When SrRh$_2$GeAs (I4mm, no. 107) is calculated with r²SCAN, the shear modulus is 44.8 GPa, the Young modulus is 112 GPa, the Poisson's ratio ν is 0.26, the volumetric mass density is 7.64 g/cm^3, the bulk modulus B is 67.6 GPa and the universal anisotropy index A^U is 1.9.
We ran r²SCAN on FeCoZnGe (I$\bar{4}$m2, no. 119) and found that its shear modulus is 65.1 GPa, its Young modulus is 171 GPa, its Poisson's ratio ν is 0.31, its volumetric mass density is 8.72 g/cm^3, its bulk modulus B is 151 GPa and its universal anisotropy index A^U is 0.80.
We ran r²SCAN on WRh2Pt6 (P42/mnm) and found that its shear modulus is 112 GPa, its Young modulus is 297 GPa, its Poisson's ratio ν is 0.32, its volumetric mass density is 19.3 g/cm^3, its bulk modulus B is 282 GPa and its universal anisotropy index A^U is 0.18.
We ran r²SCAN on Sc$_5$Cu$_2$ (I4/mmm, no. 139) and found that its shear modulus is 38 GPa and its Young modulus is 97 GPa.
We ran r2SCAN+rVV10 on K$_2$Li$_2$SnTe$_4$ (Ibam, no. 72) and found that its shear modulus is 8 GPa and its Young modulus is 20 GPa.
When Sr4OF6 (P42/nmc) is calculated with r²SCAN, the shear modulus is 30.1 GPa, the Young modulus is 79.0 GPa, the Poisson's ratio ν is 0.31, the volumetric mass density is 4.13 g/cm^3, the bulk modulus B is 70.1 GPa and the universal anisotropy index A^U is 0.02.
When La$_3$UO$_6$Cl$_3$ (P6$_3$/m, no. 176) is calculated with r²SCAN, the shear modulus is 41.4 GPa, the Young modulus is 107 GPa, the Poisson's ratio ν is 0.29, the volumetric mass density is 6.38 g/cm^3, the bulk modulus B is 82.5 GPa and the universal anisotropy index A^U is 0.30.
We ran r²SCAN on Ag4CdFe2SnO8 (P1) and found that its shear modulus is 33 GPa and its Young modulus is 92 GPa.
We ran r²SCAN on Y$_3$Ir$_2$Zn$_9$ (Immm, no. 71) and found that its shear modulus is 40.5 GPa, its Young modulus is 107 GPa, its Poisson's ratio ν is 0.32, its volumetric mass density is 8.55 g/cm^3, its bulk modulus B is 100 GPa and its universal anisotropy index A^U is 0.97.
When tetragonal La₆AlBi (P4/mmm, tetragonal) is calculated with r²SCAN, the shear modulus is 20.4 GPa, the Young modulus is 52.6 GPa, the Poisson's ratio ν is 0.29, the volumetric mass density is 6.96 g/cm^3, the bulk modulus B is 41.4 GPa and the universal anisotropy index A^U is 0.82.
We ran r2SCAN+rVV10 on CdAlSbTe (Pca2$_1$, no. 29) and found that its shear modulus is 21 GPa and its Young modulus is 55 GPa.
When VMnB$_3$ (Cmcm, no. 63) is calculated with r²SCAN, the shear modulus is 232 GPa, the Young modulus is 538 GPa, the Poisson's ratio ν is 0.16, the volumetric mass density is 5.73 g/cm^3, the bulk modulus B is 262 GPa and the universal anisotropy index A^U is 0.08.
When Ca$_4$Fe$_{14}$O$_{25}$ (R32, no. 155) is calculated with r2SCAN+U, the shear modulus is 66 GPa and the Young modulus is 175 GPa.
We ran r²SCAN on CaRuIrSi2 (I-4m2) and found that its shear modulus is 85.2 GPa, its Young modulus is 212 GPa, its Poisson's ratio ν is 0.24, its volumetric mass density is 7.71 g/cm^3, its bulk modulus B is 135 GPa and its universal anisotropy index A^U is 0.35.
When Zr5N6 (P63/mcm) is calculated with r²SCAN, the shear modulus is 117 GPa and the Young modulus is 296 GPa.
When marcasite-type RuAs$_2$ (Pnnm, no. 58) is calculated with r²SCAN, the shear modulus is 119 GPa, the Young modulus is 288 GPa, the Poisson's ratio ν is 0.21, the volumetric mass density is 8.24 g/cm^3, the bulk modulus B is 161 GPa and the universal anisotropy index A^U is 0.47. As measured, it has a density of 8.25 g/cm³ (anduoite (marcasite type)).
We ran r²SCAN on MgAg$_3$ZnAl (Cmcm, no. 63) and found that its shear modulus is 27.6 GPa, its Young modulus is 75.4 GPa, its Poisson's ratio ν is 0.36, its volumetric mass density is 7.36 g/cm^3, its bulk modulus B is 91.5 GPa and its universal anisotropy index A^U is 6.6.
We ran r2SCAN+rVV10 on Ba$_3$Sr$_3$Sb$_2$P$_4$ (P$\bar{6}$2m, no. 189) and found that its shear modulus is 21.5 GPa, its Young modulus is 54.8 GPa, its Poisson's ratio ν is 0.28, its volumetric mass density is 4.30 g/cm^3, its bulk modulus B is 40.8 GPa and its universal anisotropy index A^U is 0.09.
We ran r²SCAN on Mg$_3$RhAu$_2$In$_3$ (P$\bar{6}$2m, no. 189) and found that its shear modulus is 29.7 GPa, its Young modulus is 79.6 GPa, its Poisson's ratio ν is 0.34, its volumetric mass density is 8.73 g/cm^3, its bulk modulus B is 76.4 GPa and its universal anisotropy index A^U is 1.1.
We ran r²SCAN on PdBi$_3$ (C2/c, no. 15) and found that its shear modulus is 13 GPa and its Young modulus is 38 GPa.
When DyMnGe (Pnma) is calculated with r²SCAN, the shear modulus is 51 GPa.
We ran r2SCAN+U on V$_4$O$_7$ (P$\bar{1}$, no. 2) and found that its shear modulus is 92.4 GPa, its Young modulus is 243 GPa, its Poisson's ratio ν is 0.31, its volumetric mass density is 4.69 g/cm^3, its bulk modulus B is 216 GPa and its universal anisotropy index A^U is 0.27.
We ran r²SCAN on Pd$_2$CuSb (Fm$\bar{3}$m, no. 225) and found that its shear modulus is 20.3 GPa, its Young modulus is 58.1 GPa, its Poisson's ratio ν is 0.43, its volumetric mass density is 10.5 g/cm^3, its bulk modulus B is 142 GPa and its universal anisotropy index A^U is 14.
We ran r²SCAN on ordered SrIn$_{0.5}$Al$_{3.5}$ (P$\bar{4}$m2, no. 115) and found that its shear modulus is 30.4 GPa, its Young modulus is 77.1 GPa, its Poisson's ratio ν is 0.27, its volumetric mass density is 3.45 g/cm^3, its bulk modulus B is 55.2 GPa and its universal anisotropy index A^U is 0.28.
We ran r²SCAN on LaCuAl$_{11}$ (C2/m, no. 12) and found that its shear modulus is 36.4 GPa, its Young modulus is 95.6 GPa, its Poisson's ratio ν is 0.32, its volumetric mass density is 3.70 g/cm^3, its bulk modulus B is 85.5 GPa and its universal anisotropy index A^U is 0.66.
When Na2Ag5CuO8 (P-4m2) is calculated with r²SCAN, the shear modulus is 29 GPa and the Young modulus is 81 GPa.
When ordered MgTe$_{0.25}$Se$_{0.75}$ (Pmn2$_1$, no. 31) is calculated with r²SCAN, the shear modulus is 16 GPa and the Young modulus is 43 GPa.
When Sc$_5$Ga$_2$Te (I4/mcm, no. 140) is calculated with r²SCAN, the shear modulus is 42.7 GPa, the Young modulus is 108 GPa, the Poisson's ratio ν is 0.26, the volumetric mass density is 4.75 g/cm^3, the bulk modulus B is 75.2 GPa and the universal anisotropy index A^U is 0.57.
When TiSe$_2$ (Fd$\bar{3}$m, no. 227) is calculated with r2SCAN+rVV10, the shear modulus is 29 GPa and the Young modulus is 72 GPa.
We ran r²SCAN on Mn$_2$NbSn (Fm$\bar{3}$m, no. 225) and found that its shear modulus is 46 GPa and its Young modulus is 122 GPa.
We ran r2SCAN+rVV10 on BaSm$_2$S$_4$ (Pnma, no. 62) and found that its shear modulus is 30.8 GPa, its Young modulus is 78.0 GPa, its Poisson's ratio ν is 0.27, its volumetric mass density is 5.07 g/cm^3, its bulk modulus B is 52.2 GPa and its universal anisotropy index A^U is 0.42. When it is measured, the density is 4.98 g/cm³ (CaFe2O4 type, X-ray density).
When NiHfF6 (R-3) is calculated with r2SCAN+U, the shear modulus is 26.6 GPa, the Young modulus is 50.2 GPa, the Poisson's ratio ν is -0.06, the volumetric mass density is 5.15 g/cm^3, the bulk modulus B is 10.0 GPa and the universal anisotropy index A^U is 4.6.